Calculated properties

Crystal & Space group & Method & Film k at 365 nm & Thin-film refractive index (n) at λ = 365 nm \\
\hline
Ca$_2$CoRu$_3$Si$_4$ & P-4m2 & r²SCAN, with independent particles & 2.08 & 2.34 \\
C15 ZrV2 & Fd-3m & r²SCAN, with independent particles & 3.18 & 2.37 \\
LaYO$_2$ & R-3m & r²SCAN, with independent particles & 0.47 & 1.43 \\
SrV$_2$O$_5$ & Pmmn & r²SCAN+U with the gap of HSE06, with independent particles & 0.05 & 2.19 \\
orthorhombic Ho$_4$NaS$_5$ & Immm, no. 71 & r²SCAN, with independent particles & 0.28 & 1.89 \\
Zn$_2$V$_3$O$_8$ & P6$_3$mc & r²SCAN+U with the gap of HSE06, with independent particles & 0.30 & 2.29 \\